- Sr2Ag3ZnIn4 (P-4m2, no. 115): r²SCAN orbital-resolved DOS at EF for Sr 4d (eV⁻¹ per Sr atom) 0.55, orbital-resolved DOS at EF for Ag 4d (eV⁻¹ per Ag atom) 0.058, orbital-resolved DOS at EF for Zn 3d (eV⁻¹ per Zn atom) 0.011, orbital-resolved DOS at EF for In 5s (eV⁻¹ per In atom) 0.053, orbital-resolved DOS at EF for In 5p (eV⁻¹ per In atom) 0.63
- YZr4N4 (I4/m, no. 87): r²SCAN orbital-resolved DOS at EF for Y 4d (eV⁻¹ per Y atom) 0.52, orbital-resolved DOS at EF for Zr 4d (eV⁻¹ per Zr atom) 0.48, orbital-resolved DOS at EF for N 2p (eV⁻¹ per N atom) 0.10
- NbPd6Ag (P4/mmm, no. 123): r²SCAN orbital-resolved DOS at EF for Nb 4d (eV⁻¹ per Nb atom) 0.72, orbital-resolved DOS at EF for Pd 4d (eV⁻¹ per Pd atom) 0.55, orbital-resolved DOS at EF for Ag 4d (eV⁻¹ per Ag atom) 0.14
- Fe2Pd5Pt4 (P2/m): r²SCAN orbital-resolved DOS at EF for Fe 3d (eV⁻¹ per Fe atom) 0.70, orbital-resolved DOS at EF for Pd 4d (eV⁻¹ per Pd atom) 0.88, orbital-resolved DOS at EF for Pt 5d (eV⁻¹ per Pt atom) 0.71
- CaNi4Si4 (I4/m, no. 87): r²SCAN orbital-resolved DOS at EF for Ca 3d (eV⁻¹ per Ca atom) 0.21, orbital-resolved DOS at EF for Ni 3d (eV⁻¹ per Ni atom) 0.13, orbital-resolved DOS at EF for Si 3p (eV⁻¹ per Si atom) 0.12
- Sc2Fe5CoB2 (P4/mbm, no. 127): r²SCAN orbital-resolved DOS at EF for Sc 3d (eV⁻¹ per Sc atom) 0.36, orbital-resolved DOS at EF for Fe 3d (eV⁻¹ per Fe atom) 0.94, orbital-resolved DOS at EF for Co 3d (eV⁻¹ per Co atom) 0.41, orbital-resolved DOS at EF for B 2p (eV⁻¹ per B atom) 0.23
- Zr4Co4Ge7 (I4/mmm, no. 139): r²SCAN orbital-resolved DOS at EF for Zr 4d (eV⁻¹ per Zr atom) 0.57, orbital-resolved DOS at EF for Co 3d (eV⁻¹ per Co atom) 0.76, orbital-resolved DOS at EF for Ge 4s (eV⁻¹ per Ge atom) 0.014, orbital-resolved DOS at EF for Ge 4p (eV⁻¹ per Ge atom) 0.13
- Y4Ni3Au (Pmm2, no. 25): r²SCAN orbital-resolved DOS at EF for Y 4d (eV⁻¹ per Y atom) 0.80, orbital-resolved DOS at EF for Ni 3d (eV⁻¹ per Ni atom) 0.32, orbital-resolved DOS at EF for Au 5d (eV⁻¹ per Au atom) 0.055
- Ca2Pt4GaAl3 (P-4m2, no. 115): r²SCAN orbital-resolved DOS at EF for Ca 3d (eV⁻¹ per Ca atom) 0.40, orbital-resolved DOS at EF for Pt 5d (eV⁻¹ per Pt atom) 0.37, orbital-resolved DOS at EF for Ga 4s (eV⁻¹ per Ga atom) 0.047, orbital-resolved DOS at EF for Ga 4p (eV⁻¹ per Ga atom) 0.57, orbital-resolved DOS at EF for Al 3p (eV⁻¹ per Al atom) 0.46
- discandium carbide (Sc2C) (Fd-3m, no. 227): r²SCAN orbital-resolved DOS at EF for Sc 3d (eV⁻¹ per Sc atom) 0.64, orbital-resolved DOS at EF for C 2p (eV⁻¹ per C atom) 0.062
- Ba6AgIn5 (Cmmm): r²SCAN orbital-resolved DOS at EF for Ba 5d (eV⁻¹ per Ba atom) 0.51, orbital-resolved DOS at EF for Ag 4d (eV⁻¹ per Ag atom) 0.024, orbital-resolved DOS at EF for In 5s (eV⁻¹ per In atom) 0.046, orbital-resolved DOS at EF for In 5p (eV⁻¹ per In atom) 0.83
- Y2Mg2Ge3 (C2/m, no. 12): r²SCAN orbital-resolved DOS at EF for Y 4d (eV⁻¹ per Y atom) 0.36, orbital-resolved DOS at EF for Ge 4s (eV⁻¹ per Ge atom) 0.012, orbital-resolved DOS at EF for Ge 4p (eV⁻¹ per Ge atom) 0.54
- Hf4CuGaC2 (P-6m2): r²SCAN orbital-resolved DOS at EF for Hf 5d (eV⁻¹ per Hf atom) 0.66, orbital-resolved DOS at EF for Cu 3d (eV⁻¹ per Cu atom) 0.14, orbital-resolved DOS at EF for Ga 4s (eV⁻¹ per Ga atom) 0.022, orbital-resolved DOS at EF for Ga 4p (eV⁻¹ per Ga atom) 0.23, orbital-resolved DOS at EF for C 2p (eV⁻¹ per C atom) 0.10
- BaSrAu2Ga2 (P-3m1, no. 164): r²SCAN orbital-resolved DOS at EF for Ba 5d (eV⁻¹ per Ba atom) 0.73, orbital-resolved DOS at EF for Sr 4d (eV⁻¹ per Sr atom) 0.53, orbital-resolved DOS at EF for Au 5d (eV⁻¹ per Au atom) 0.14, orbital-resolved DOS at EF for Ga 4s (eV⁻¹ per Ga atom) 0.043, orbital-resolved DOS at EF for Ga 4p (eV⁻¹ per Ga atom) 1.39
- K5OCl (C2/c, no. 15): r2SCAN+rVV10 orbital-resolved DOS at EF for O 2p (eV⁻¹ per O atom) 0.10, orbital-resolved DOS at EF for Cl 3p (eV⁻¹ per Cl atom) 0.043
- PtAuBi4 (P21/c, no. 14): r2SCAN+rVV10 orbital-resolved DOS at EF for Pt 5d (eV⁻¹ per Pt atom) 0.27, orbital-resolved DOS at EF for Au 5d (eV⁻¹ per Au atom) 0.14, orbital-resolved DOS at EF for Bi 6s (eV⁻¹ per Bi atom) 0.051, orbital-resolved DOS at EF for Bi 6p (eV⁻¹ per Bi atom) 0.54
- TaNiS3 (P21/m, no. 11): r2SCAN+rVV10 orbital-resolved DOS at EF for Ni 3d (eV⁻¹ per Ni atom) 0.96, orbital-resolved DOS at EF for Ta 5d (eV⁻¹ per Ta atom) 0.31, orbital-resolved DOS at EF for S 3p (eV⁻¹ per S atom) 0.27
- Sc6Ru7Ga16 (Fm-3m, no. 225): r²SCAN orbital-resolved DOS at EF for Sc 3d (eV⁻¹ per Sc atom) 0.63, orbital-resolved DOS at EF for Ru 4d (eV⁻¹ per Ru atom) 0.71, orbital-resolved DOS at EF for Ga 4s (eV⁻¹ per Ga atom) 0.054, orbital-resolved DOS at EF for Ga 4p (eV⁻¹ per Ga atom) 0.22
- MgZr4Co2In4 (P2/m, no. 10): r²SCAN orbital-resolved DOS at EF for Zr 4d (eV⁻¹ per Zr atom) 0.74, orbital-resolved DOS at EF for Co 3d (eV⁻¹ per Co atom) 0.39, orbital-resolved DOS at EF for In 5s (eV⁻¹ per In atom) 0.026, orbital-resolved DOS at EF for In 5p (eV⁻¹ per In atom) 0.28
- BaHfPt (P4/nmm, no. 129): r²SCAN orbital-resolved DOS at EF for Ba 5d (eV⁻¹ per Ba atom) 1.11, orbital-resolved DOS at EF for Hf 5d (eV⁻¹ per Hf atom) 1.18, orbital-resolved DOS at EF for Pt 5d (eV⁻¹ per Pt atom) 0.16
- Ti3Cu2 (I4/mmm, no. 139): r²SCAN orbital-resolved DOS at EF for Ti 3d (eV⁻¹ per Ti atom) 1.40, orbital-resolved DOS at EF for Cu 3d (eV⁻¹ per Cu atom) 0.084
- La3Fe7Al2 (R-3m): r²SCAN orbital-resolved DOS at EF for La 5d (eV⁻¹ per La atom) 0.56, orbital-resolved DOS at EF for La 4f (eV⁻¹ per La atom) 0.083, orbital-resolved DOS at EF for Fe 3d (eV⁻¹ per Fe atom) 0.66, orbital-resolved DOS at EF for Al 3p (eV⁻¹ per Al atom) 0.23
- MgCo4P2 (P42/mnm): r²SCAN orbital-resolved DOS at EF for Co 3d (eV⁻¹ per Co atom) 0.79, orbital-resolved DOS at EF for P 3p (eV⁻¹ per P atom) 0.26
- Y3ScSn2C (Immm, no. 71): r²SCAN orbital-resolved DOS at EF for Y 4d (eV⁻¹ per Y atom) 0.075, orbital-resolved DOS at EF for Sc 3d (eV⁻¹ per Sc atom) 0.064, orbital-resolved DOS at EF for Sn 5s (eV⁻¹ per Sn atom) 0.002, orbital-resolved DOS at EF for Sn 5p (eV⁻¹ per Sn atom) 0.033, orbital-resolved DOS at EF for C 2p (eV⁻¹ per C atom) 0.012
- Ce2UNpN6 (P21/c, no. 14): r²SCAN orbital-resolved DOS at EF for Ce 5d (eV⁻¹ per Ce atom) 0.038, orbital-resolved DOS at EF for Ce 4f (eV⁻¹ per Ce atom) 0.77, orbital-resolved DOS at EF for U 6d (eV⁻¹ per U atom) 0.019, orbital-resolved DOS at EF for U 5f (eV⁻¹ per U atom) 0.67, orbital-resolved DOS at EF for Np 6d (eV⁻¹ per Np atom) 0.012, orbital-resolved DOS at EF for Np 5f (eV⁻¹ per Np atom) 0.25
- Mg3Rh4Si (I4/mmm, no. 139): r²SCAN orbital-resolved DOS at EF for Rh 4d (eV⁻¹ per Rh atom) 0.38, orbital-resolved DOS at EF for Si 3p (eV⁻¹ per Si atom) 0.22
- Ta3MnB7 (Cmcm): r²SCAN orbital-resolved DOS at EF for Ta 5d (eV⁻¹ per Ta atom) 0.41, orbital-resolved DOS at EF for Mn 3d (eV⁻¹ per Mn atom) 1.19, orbital-resolved DOS at EF for B 2p (eV⁻¹ per B atom) 0.075
- Ca2Pt6GaB (R-3m, no. 166): r²SCAN orbital-resolved DOS at EF for Ca 3d (eV⁻¹ per Ca atom) 0.16, orbital-resolved DOS at EF for Pt 5d (eV⁻¹ per Pt atom) 0.28, orbital-resolved DOS at EF for Ga 4s (eV⁻¹ per Ga atom) 0.026, orbital-resolved DOS at EF for Ga 4p (eV⁻¹ per Ga atom) 0.43, orbital-resolved DOS at EF for B 2p (eV⁻¹ per B atom) 0.36